Q: What does rVV10 give for Mn₂ZnAs₂ (P3̄m1)?
A: The unit cell volume (5 atoms) is 91.40 Å³ and the volume per atom is 18.28 Å³.

Q: What does GGA-PBEsol give for Ni3RhAl8 (Pm-3m)?
A: The unit cell volume is 183.5 Å³ and the number of formula units Z is 1.

Task: estimate the HSE06 hybrid DFT result for RbBiOSe (P4/nmm).
Answer: unit cell volume (8 atoms) 240.6 Å³ and volume per atom 30.07 Å³

Q: What does PET-OMAD-S (machine-learned potential) give for Cd8S4TeSe3 (P3m1)?
A: The cell volume V is 433.5 Å³, the number of atoms in the cell is 16 and the volume per atom is 27.09 Å³.